First-principles data

| Crystal | Symmetry | Theory | Remark | Result |
|---|---|---|---|---|
| cubic Cu3NiTe4 | P-43m | hybrid DFT (HSE06) | - | volume of the conventional unit cell 195.5 Å³; number of formula units Z 1; volume per atom 24.44 Å³ |
| tetragonal CeRhNiSnSb | P4/nmm | DFT (r2SCAN) | doubtful: the cell isn't fully relaxed | unit cell volume 202.1 Å³; number of formula units Z 2 |
| cubic Ca3SiO | Pm-3m | DFT (r2SCAN) | - | conventional cell volume (Z = 1) 104.3 Å³; volume per atom 20.86 Å³ |
| tetragonal FeGa4N5 | I-4m2 | r2SCAN+rVV10 | - | cell volume 225.6 Å³; number of formula units Z 2; volume per atom 11.28 Å³ |
| Cs2Co2Si2O7 | Pnn2 | PBE+U | - | cell volume V 488.0 Å³; number of formula units Z 2; volume per atom 18.77 Å³ |
| tetragonal YIrRh2C | P4/mmm | MS1 | - | unit-cell volume (Z = 1) 71.93 Å³ |
| hexagonal BaRhAs | P6_3/mmc | r2SCAN+rVV10 | - | volume of the conventional unit cell (6 atoms) 149.9 Å³ |
| Ti4CN | Cmmm | DFT (r2SCAN) | - | unit cell volume 152.8 Å³; number of atoms in the cell 12 |